Calculations on BPO$_4$ [P2/c, #13] with G₀W₀@r2SCAN yield a minimum direct G0W0 band gap (r2SCAN starting point) of 11.09 eV and a r2SCAN-based G0W0 direct–fundamental gap difference of 0.08 eV. With G₀W₀@r2SCAN, we obtain for Li3PS4 [Pmn21] (start: r²SCAN) a minimum direct G0W0 band gap (r2SCAN starting point) of 4.92 eV and a r2SCAN-based G0W0 direct–fundamental gap difference of 0.00 eV.